With r²SCAN, we obtain for PdCu/InGaP₂(001) a specific interfacial energy of -0.06 J/m2. Calculations on BePd/InGaAs₂(001) with r²SCAN yield a specific interfacial energy of 0.80 J/m2.